First-principles data

CoSnTeO6 [P-31c] by r2SCAN+U → root-mean-square displacement of cobalt along the c axis at 298 K 0.083 Å, root mean square atomic displacement (Co, ⊥ c, 298 K) 0.075 Å, root-mean-square displacement of tin along the c axis at 298 K 0.080 Å, root mean square atomic displacement (Sn, ⊥ c, 298 K) 0.056 Å, root-mean-square displacement of tellurium along the c axis at 298 K 0.063 Å, root mean square atomic displacement (Te, ⊥ c, 298 K) 0.053 Å
rhombohedral Hf1 O12 P3 Ta1 [R3c] by r²SCAN → root-mean-square displacement of hafnium along the c axis at 298 K 0.069 Å, root mean square atomic displacement (Hf, ⊥ c, 298 K) 0.066 Å, root-mean-square displacement of tantalum along the c axis at 298 K 0.065 Å, root mean square atomic displacement (Ta, ⊥ c, 298 K) 0.061 Å, root-mean-square displacement of phosphorus along the c axis at 298 K 0.079 Å, root mean square atomic displacement (P, ⊥ c, 298 K) 0.071 Å
monoclinic Ba1 Ca5 Te6 [C2/m] by r2SCAN+rVV10 → rms displacement u_rms of Ba along [100] at T = 298 K 0.105 Å, r.m.s. amplitude of vibration of barium parallel to the b axis at 298 K 0.105 Å, root-mean-square displacement of barium along the c axis at 298 K 0.104 Å, rms displacement u_rms of Ca along [100] at T = 298 K 0.115 Å, r.m.s. amplitude of vibration of calcium parallel to the b axis at 298 K 0.114 Å, root-mean-square displacement of calcium along the c axis at 298 K 0.114 Å
monoclinic As2 Ba2 Mn2 O1 [C2/m] by r²SCAN → rms displacement u_rms of Ba along [100] at T = 298 K 0.090 Å, r.m.s. amplitude of vibration of barium parallel to the b axis at 298 K 0.104 Å, root-mean-square displacement of barium along the c axis at 298 K 0.101 Å, rms displacement u_rms of Mn along [100] at T = 298 K 0.084 Å, r.m.s. amplitude of vibration of manganese parallel to the b axis at 298 K 0.092 Å, root-mean-square displacement of manganese along the c axis at 298 K 0.094 Å
orthorhombic Ba1 Mg5 Si3 [Cmcm] by r²SCAN → rms displacement u_rms of Ba along [100] at T = 298 K 0.110 Å, r.m.s. amplitude of vibration of barium parallel to the b axis at 298 K 0.148 Å, root-mean-square displacement of barium along the c axis at 298 K 0.111 Å, rms displacement u_rms of Mg along [100] at T = 298 K 0.110 Å, r.m.s. amplitude of vibration of magnesium parallel to the b axis at 298 K 0.103 Å, root-mean-square displacement of magnesium along the c axis at 298 K 0.127 Å
trigonal C1 Er2 N2 O2 [P-3m1] by r²SCAN → root-mean-square displacement of erbium along the c axis at 298 K 0.066 Å, root mean square atomic displacement (Er, ⊥ c, 298 K) 0.068 Å, root-mean-square displacement of carbon along the c axis at 298 K 0.071 Å, root mean square atomic displacement (C, ⊥ c, 298 K) 0.087 Å, root-mean-square displacement of oxygen along the c axis at 298 K 0.077 Å, root mean square atomic displacement (O, ⊥ c, 298 K) 0.076 Å
monoclinic Bi1 O6 Sc1 Sr2 [P21/c] by r²SCAN → rms displacement u_rms of Sc along [100] at T = 298 K 0.064 Å, r.m.s. amplitude of vibration of scandium parallel to the b axis at 298 K 0.063 Å, root-mean-square displacement of scandium along the c axis at 298 K 0.063 Å, rms displacement u_rms of O along [100] at T = 298 K 0.088 Å, r.m.s. amplitude of vibration of oxygen parallel to the b axis at 298 K 0.093 Å, root-mean-square displacement of oxygen along the c axis at 298 K 0.090 Å
monoclinic Ag1 F6 Ni1 Zn1 [C2/c] by r2SCAN+U → rms displacement u_rms of Ni along [100] at T = 298 K 0.084 Å, r.m.s. amplitude of vibration of nickel parallel to the b axis at 298 K 0.087 Å, root-mean-square displacement of nickel along the c axis at 298 K 0.100 Å, rms displacement u_rms of F along [100] at T = 298 K 0.111 Å, r.m.s. amplitude of vibration of fluorine parallel to the b axis at 298 K 0.115 Å, root-mean-square displacement of fluorine along the c axis at 298 K 0.123 Å
orthorhombic Co1 Cs1 S3 Tm1 [Cmcm] by r2SCAN+rVV10 → rms displacement u_rms of Cs along [100] at T = 298 K 0.121 Å, r.m.s. amplitude of vibration of cesium parallel to the b axis at 298 K 0.120 Å, root-mean-square displacement of cesium along the c axis at 298 K 0.172 Å, rms displacement u_rms of Tm along [100] at T = 298 K 0.080 Å, r.m.s. amplitude of vibration of thulium parallel to the b axis at 298 K 0.111 Å, root-mean-square displacement of thulium along the c axis at 298 K 0.083 Å
Sr2CaBiN [P4/mmm] by r2SCAN+rVV10 → root-mean-square displacement of strontium along the c axis at 298 K 0.110 Å, root mean square atomic displacement (Sr, ⊥ c, 298 K) 0.094 Å, root-mean-square displacement of calcium along the c axis at 298 K 0.083 Å, root mean square atomic displacement (Ca, ⊥ c, 298 K) 0.129 Å, root-mean-square displacement of bismuth along the c axis at 298 K 0.088 Å, root mean square atomic displacement (Bi, ⊥ c, 298 K) 0.101 Å
trigonal Mo1 O6 Sb1 Sr1 [P-31c] by r2SCAN+U → root-mean-square displacement of strontium along the c axis at 298 K 0.083 Å, root mean square atomic displacement (Sr, ⊥ c, 298 K) 0.104 Å, root-mean-square displacement of molybdenum along the c axis at 298 K 0.090 Å, root mean square atomic displacement (Mo, ⊥ c, 298 K) 0.072 Å, root-mean-square displacement of antimony along the c axis at 298 K 0.090 Å, root mean square atomic displacement (Sb, ⊥ c, 298 K) 0.070 Å
orthorhombic Na2 O7 Te1 U1 [Ama2] by r²SCAN → rms displacement u_rms of Na along [100] at T = 298 K 0.125 Å, r.m.s. amplitude of vibration of sodium parallel to the b axis at 298 K 0.136 Å, root-mean-square displacement of sodium along the c axis at 298 K 0.163 Å, rms displacement u_rms of U along [100] at T = 298 K 0.070 Å, r.m.s. amplitude of vibration of uranium parallel to the b axis at 298 K 0.066 Å, root-mean-square displacement of uranium along the c axis at 298 K 0.069 Å
orthorhombic ordered Cd0.5Zn0.5S [Pna21] by r²SCAN → rms displacement u_rms of Cd along [100] at T = 298 K 0.122 Å, r.m.s. amplitude of vibration of cadmium parallel to the b axis at 298 K 0.119 Å, root-mean-square displacement of cadmium along the c axis at 298 K 0.123 Å, rms displacement u_rms of Zn along [100] at T = 298 K 0.111 Å, r.m.s. amplitude of vibration of zinc parallel to the b axis at 298 K 0.110 Å, root-mean-square displacement of zinc along the c axis at 298 K 0.112 Å
rhombohedral Cr1 K3 Mn1 O8 [R3m] by r²SCAN → root-mean-square displacement of potassium along the c axis at 298 K 0.125 Å, root mean square atomic displacement (K, ⊥ c, 298 K) 0.167 Å, root-mean-square displacement of manganese along the c axis at 298 K 0.108 Å, root mean square atomic displacement (Mn, ⊥ c, 298 K) 0.129 Å, root-mean-square displacement of chromium along the c axis at 298 K 0.107 Å, root mean square atomic displacement (Cr, ⊥ c, 298 K) 0.112 Å